Computed values

Ba2Si3O8 (space group P2_1/c) | an estimate of Ce³⁺'s light (r2SCAN+U ΔSCF and a learned potential's force constants, scaled to measurement) | estimated energy of Ce³⁺'s 5d-4f emission: 3.79 eV
Li8Sr3Ca3CuP3N12 (space group P2_1) | an estimate of Ce³⁺'s light (r2SCAN+U ΔSCF and a learned potential's force constants, scaled to measurement) | estimated energy of Ce³⁺'s 5d-4f emission: 1.23 eV